First-principles data

Sc2O2Se [I4/mmm, #139] was studied in GGA-PBEsol, where its unit cell volume (Z = 2) equals 144.7 Å³ and its volume per atom equals 14.47 Å³. Within HSE03, scandium dioxide [P-1, #2] is found to have a volume of the conventional unit cell of 99.11 Å³ and a number of formula units Z of 3.